DFT results

We ran r2SCAN+rVV10 on TiNbTe4 in C2/m and found that its main component Vzz of the EFG tensor at Ti is -3.54 ×10²¹ V/m², its ηQ(Ti) is 0.16, its magnitude of CQ(Ti) is 21.2 MHz, its position of the highest-frequency peak in the titanium NQR spectrum is 4.52 MHz, its main component Vzz of the EFG tensor at Nb is -7.09 ×10²¹ V/m² and its ηQ(Nb) is 0.15.
When the point defect V_Sc in LiScO₂ (lithium scandate) in I4₁/amd is calculated with r2SCAN with HSE06 band edges (remark: further charges may be stable), the ZPL (e⁻ capture at q = -2) is 4.01 eV, the lattice relaxation energy for electron capture by the -2 charge state is 1.42 eV, the mean energy of the phonons coupled to electron capture by a center of charge -2 is 58 meV, the HR factor S, lower limit (e⁻ capture, charge state -2) is 24.5, the classical activation energy for non-radiative electron capture by a centre of charge -2 is 1.19 eV and the vertical emission energy for radiative electron capture by the -2 state is 2.59 eV.
We ran DFT-r2SCAN on CoRh2Pd in R3m and found that its mean Bader effective charge QB of Co is 0.38 e, its mean Bader effective charge QB of Rh is -0.16 e and its mean Bader effective charge QB of Pd is -0.07 e.
When chromium germanium carbide MAX phase in P6₃/mmc is calculated with DFT-r2SCAN (remark: With all its spins parallel, the crystal lies 52 meV per spin above this order in r2SCAN, which is far more than in the model. So its spins don't follow the model, and none of these values can be relied on), the paramagnetic Curie temperature θp is 1100 K.